compound, method, result
Pa-3 ZnSe2(110) on Im-3 CoSb3(110), r²SCAN+rVV10, shortest distance across 2.28 Å
CrB(010)/ZnSe(110), r²SCAN+rVV10, shortest distance across 2.17 Å; interface dipole -0.250 eV